Simulation summary

B4 Fe3 La1 O12 in R32, no. 155 by r2SCAN+U -> density 4.36 g/cm³, energy above competing phases 15 meV/atom
HfSi (001)/Al6Ge5 (11-20) interface by r2SCAN+rVV10 (remark: this method failed a lab check: work of separation) -> work of separation 2.66 J/m²
H6 K3 Mn1 in Fm-3m, no. 225 by r2SCAN -> nearest neighbours (Mn–H) 1.66 Å, nearest neighbours (K–H) 2.51 Å
C2 Cl16 Si6 in P-1, no. 2 by r2SCAN+D3(BJ)-ATM (remark: doubtful) -> mean electron mass 1.44 electron masses
Cu6 S8 Se4 Sn3 Zn3 in Cm, no. 8, N_S center, at (0.03, 0, 0.08) on Wyckoff site 2a, growth optimized to form this defect by r2SCAN with HSE06 band edges -> formation energy with Fermi level in mid gap 2.67 eV
Co4 Ni1 Ru1 in C2/m, no. 12 by HSE06 -> density of states within about 0.2 eV of the Fermi level 0.300 states/eV per atom, spin polarisation near the Fermi level -34.57 %, largest spin moment on one atom 2.135 μB
Ga1 Li1 O4 Zn2 in I-42m, no. 121 by PET-MAD-S 1.6 (machine-learned potential) -> lowest optical phonon at the zone centre (negative if imaginary) 155.3 cm⁻¹, mean lattice thermal conductivity at 300 K 24.16 W/(m K), lattice thermal conductivity across the c axis at 300 K 23.25 W/(m K), lattice thermal conductivity along the c axis at 300 K 25.98 W/(m K), mean lattice thermal conductivity at 300 K with a single isotope of each element 25.69 W/(m K)
Co2 Fe2 Ga2 Ni1 Pt1 in P-4m2, no. 115 by PBEsol -> transverse speed of sound in a polycrystal 2.747 km/s, elastic Debye temperature 401.1 K